First-principles data

At the DFT (r2SCAN) level, Ba₂InSn₃ (Cm) shows an atomic volume of 35.8 A^3/atom.